DFT results

G0W0@r2SCAN run on CsSrCl3 (Cmcm), start: r²SCAN finished: minimum over k of Ec(k) − Ev(k) in r2SCAN-based G0W0 = 8.54 eV, G₀W₀/r²SCAN gap difference Eg(direct) − Eg(fundamental) = 0.00 eV
HSE06 with spin-orbit coupling run on CaBi2Te4 (R-3m) finished: HSE06 band gap reduction due to spin-orbit coupling = 0.95 eV